Computed values

With r2SCAN+rVV10, we obtain for NiS2 (P21/c) a unit-cell volume (Z = 2) of 98.76 Å³.

With r2SCAN+rVV10, we obtain for monoclinic CoNi3F4Br4 (Cm) (remark: not the ground state) a unit-cell volume of 435.3 Å³, a number of atoms in the cell of 24 and a volume per atom of 18.14 Å³.

Calculations on MgZr3Ga2 (Pmma) with r²SCAN yield a unit-cell volume of 233.8 Å³, a number of atoms in the cell of 12 and a volume per atom of 19.48 Å³.

Calculations on monoclinic GeSiO4 (C2) with GGA-PBE yield a unit-cell volume of 386.7 Å³, a number of formula units Z of 4 and a volume per atom of 16.11 Å³.

With r²SCAN, we obtain for cubic HfRhSn (F-43m) a unit-cell volume (12 atoms) of 250.2 Å³ and a volume per atom of 20.85 Å³.

Calculations on defect chalcopyrite mercury gallium selenide (I-4) with CHGNet 0.3.0+D3(BJ) (machine-learned potential) yield a unit-cell volume of 356.0 Å³ and a number of atoms in the cell of 14.

With r²SCAN, we obtain for orthorhombic actinium(III) oxide (Ac2O3) (Pnma) a unit-cell volume (Z = 4) of 355.4 Å³.

With HSE06, we obtain for tetragonal nickel titanium (TiNi) (P4/nmm) a unit-cell volume (4 atoms) of 53.57 Å³.